| compound | space group | method | result |
|---|---|---|---|
| HRuSc | Pmma, #51 | r²SCAN | average Bader volume of Sc 10.0 Å3; average Bader volume of Ru 21.2 Å3; average Bader volume of H 4.5 Å3 |
| AlCsSe₄Th | P2₁/m, #11 | r2SCAN+rVV10 | average Bader volume of Cs 38.9 Å3; average Bader volume of Al 5.7 Å3; average Bader volume of Th 22.2 Å3; average Bader volume of Se 37.4 Å3 |